Computed values

With SevenNet-l3i5+D3(BJ) (machine-learned potential), we obtain for monoclinic As₂Te₃ (-4.5% uniaxial deformation along [001]) a softest optical mode frequency at q = 0 (negative if unstable) of 37.56 1/cm.